{"formula": "triclinic C12H32Br2CuO10", "sg": "P-1", "xc": "r2SCAN+rVV10", "site moments (Cu) [μB]": 0.60, "site moments (Br) [μB]": 0.09}
{"formula": "orthorhombic CrCoIr2", "sg": "Pmmn", "xc": "r²SCAN", "site moments (Cr) [μB]": -2.18, "site moments (Co) [μB]": 2.04, "site moments (Ir) [μB]": 0.49}
{"formula": "tetragonal Cs2VI2Br4", "sg": "I4/mmm", "xc": "r2SCAN+U+rVV10", "site moments (V) [μB]": 1.12, "site moments (I) [μB]": -0.03, "site moments (Br) [μB]": -0.03}